Computed values

Within r²SCAN, EuIrIn4 in Cmcm is found to have a bulk modulus of 69 GPa.

Within GGA-PBEsol, Ba2Cd2Au4LiZn in C222 is found to have a bulk modulus of 56 GPa.

Within r²SCAN+rVV10, CrSe3 in P2_1/m is found to have a bulk modulus of 26 GPa.

C20H20I3N4O2Re in P-1 was studied in r²SCAN+rVV10, where its bulk modulus equals 10 GPa.

Within PET-MAD-S 1.6 (machine-learned potential), MgZnRb2F6 in Fm-3m is found to have a bulk modulus of 76 GPa.

Within PBE+D3, Reuss's bound, as under hydrostatic pressure, Cs2W3O9(TeO3) in P6_3 is found to have a bulk modulus of 43 GPa.

Within PET-OMat-S (machine-learned potential), GaBiTe2 in R-3m is found to have a bulk modulus of 27 GPa.

Mn4CoGe3 in P-31m was studied in r²SCAN, where its bulk modulus equals 113 GPa.